Calculated properties

Q: What does r2SCAN give for type-I clathrate Ba<sub>4</sub>Au<sub>3</sub>Si<sub>20</sub>?
A: The elastic constant C<sub>11</sub> is 140 GPa, the elastic constant C<sub>12</sub> is 58.1 GPa and the elastic constant C<sub>44</sub> is 47.1 GPa.

Q: What does r2SCAN give for NdPt (Cmcm)?
A: The elastic constant C<sub>11</sub> is 128 GPa, the elastic constant C<sub>12</sub> is 70.5 GPa, the elastic constant C<sub>13</sub> is 85.6 GPa, the elastic constant C<sub>22</sub> is 151 GPa, the elastic constant C<sub>23</sub> is 88.2 GPa and the elastic constant C<sub>33</sub> is 135 GPa.

Task: estimate the r2SCAN+rVV10 result for CrTa2S6 (C2/m).
Answer: elastic constant C<sub>11</sub> 46.9 GPa, elastic constant C<sub>12</sub> 19.5 GPa, elastic constant C<sub>13</sub> 41.9 GPa, elastic constant C<sub>22</sub> 166 GPa, elastic constant C<sub>23</sub> 21.2 GPa and elastic constant C<sub>33</sub> 70.1 GPa

Task: estimate the r2SCAN result for hexagonal strontium platinum silicide (SrPt<sub>2</sub>Si) (P6<sub>2</sub>22, #180).
Answer: elastic constant C<sub>11</sub> 170 GPa, elastic constant C<sub>12</sub> 90.8 GPa, elastic constant C<sub>13</sub> 103 GPa, elastic constant C<sub>33</sub> 147 GPa and elastic constant C<sub>44</sub> 49.7 GPa

Task: estimate the r2SCAN result for cubic perovskite barium metagermanate.
Answer: elastic constant C<sub>11</sub> 276 GPa, elastic constant C<sub>12</sub> 117 GPa and elastic constant C<sub>44</sub> 164 GPa

Task: estimate the r2SCAN result for orthorhombic lanthanum iridium germanide (La<sub>4</sub>IrGe<sub>3</sub>) (Pmm2, #25).
Answer: elastic constant C<sub>11</sub> 91.8 GPa, elastic constant C<sub>12</sub> 54.6 GPa, elastic constant C<sub>13</sub> 64.0 GPa, elastic constant C<sub>22</sub> 109 GPa, elastic constant C<sub>23</sub> 55.7 GPa and elastic constant C<sub>33</sub> 87.5 GPa

Q: What does r2SCAN give for Ni2RhBi4 (C2/m)?
A: The elastic constant C<sub>11</sub> is 122 GPa, the elastic constant C<sub>12</sub> is 62.9 GPa, the elastic constant C<sub>13</sub> is 42.4 GPa, the elastic constant C<sub>22</sub> is 136 GPa, the elastic constant C<sub>23</sub> is 68.3 GPa and the elastic constant C<sub>33</sub> is 138 GPa.

Q: What does r2SCAN+rVV10 give for monoclinic potassium hexabromotellurate(IV) (P2<sub>1</sub>/c, #14)?
A: The elastic constant C<sub>46</sub> is 1.4 GPa.